Simulation summary

Task: estimate the r2SCAN+U result for rhombohedral chromic fluoride (CrF3) [R-3c].
Answer: total spin moment 0.00 μB per formula unit

Task: estimate the TASK result for trigonal CoNi [P-3m1].
Answer: net magnetic moment per formula unit 2.52 μB

Task: estimate the r²SCAN result for Zr6NiTe2 [P-62m].
Answer: total spin moment per formula unit 0.00 μB

Q: What does r²SCAN give for tetragonal Al2SnTe [I-42d]?
A: The total magnetic moment per formula unit is 0.00 μB.

Task: estimate the r²SCAN result for half-Heusler lithium zinc arsenide.
Answer: total spin moment per formula unit 0.00 μB

Q: What does PBEsol give for hexagonal CdCePd [P-62m]?
A: The magnetic moment per formula unit is 0.58 μB.

Q: What does PBE give for orthorhombic HgMg2 [Pnma]?
A: The total magnetic moment is 0.00 μB/formula unit.

Task: estimate the r²SCAN result for tetragonal Ho5Te4Tl [I4/m] (remark: 4f moments left out).
Answer: magnetic moment 0.00 μB per formula unit

Q: What does B1WC give for monoclinic C6H14Cl4CoP2 [P21/c] (remark: another spin order may be lower)?
A: The total magnetic moment is 3.00 μB/formula unit.

Q: What does r2SCAN+rVV10 give for Cs2AgTaTe4 [Fddd]?
A: The magnetic moment is 0.00 μB/formula unit.

Task: estimate the vdW-DF3-opt2 result for inverse Heusler CoFe2Si [F-43m].
Answer: magnetic moment 4.90 μB/formula unit

Task: estimate the r²SCAN result for rhombohedral CaHf2N4Ti [R-3m].
Answer: net magnetic moment per formula unit 0.00 μB

Task: estimate the r²SCAN result for cubic CoFeSiTa [F-43m].
Answer: magnetic moment 2.0 μB per formula unit

Q: What does r2SCAN+rVV10 give for MnCl3 [Cc]?
A: The total spin moment is 0.00 μB/formula unit.

Task: estimate the r²SCAN result for Ca3Ga2Si3O12 [Ia-3d].
Answer: net moment 0.00 μB per formula unit

Q: What does r2SCAN+rVV10 give for KRhCd3 [Imma]?
A: The total spin moment is 0.00 μB per formula unit.

Q: What does r²SCAN give for orthorhombic gadolinium monosilicide (GdSi) [Pnma]?
A: The net moment is 0.00 μB/formula unit.

Task: estimate the r²SCAN result for orthorhombic MgO4Sc2 [Cmcm].
Answer: magnetic moment 0.00 μB per formula unit

Q: What does HSE06 give for SnO [P213]?
A: The total magnetic moment is 0.00 μB/formula unit.

Task: estimate the PBEsol result for tetragonal La2NiO4 [I4/mmm] (remark: not the ground state).
Answer: magnetic moment 0.44 μB/formula unit

Q: What does r2SCAN+U give for triclinic Cr3Gd5O12 [P-1]?
A: The magnetic moment per formula unit is 4.0 μB.

Q: What does r2SCAN+rVV10 give for rock-salt SrO [Fm-3m]?
A: The total magnetic moment is 0.00 μB/formula unit.

Task: estimate the r²SCAN result for cubic S6ScTb3 [Ia-3] (remark: 4f moments left out).
Answer: total spin moment 0.00 μB/formula unit

Q: What does r2SCAN+rVV10 give for triclinic Ba2P2S5Te [P-1]?
A: The magnetic moment is 0.00 μB/formula unit.

Q: What does r2SCAN+rVV10 give for orthorhombic AsITe [Pnma]?
A: The net moment per formula unit is 0.00 μB.

Task: estimate the r2SCAN+U result for monoclinic FeO6Sc2Y [Pc].
Answer: net moment per formula unit 0.00 μB

Task: estimate the r2SCAN+rVV10 result for orthorhombic AsNbNi [Pnma].
Answer: magnetic moment per formula unit 0.00 μB

Task: estimate the r²SCAN result for monoclinic KO4VZn [Cc].
Answer: magnetic moment 0.00 μB per formula unit

Task: estimate the r²SCAN result for tetragonal Nb3Ti5 [P4/mmm].
Answer: magnetic moment 0.00 μB per formula unit

Q: What does r²SCAN give for rhombohedral K3O5W [R-3m]?
A: The net moment is 0.00 μB per formula unit.

Q: What does PBE give for rhombohedral CoCu3P10Sn [R3m] (remark: another spin order may be lower)?
A: The magnetic moment is 1.12 μB/formula unit.

Task: estimate the r²SCAN result for monoclinic O5Ru2Zn [C2/c].
Answer: magnetic moment 0.00 μB/formula unit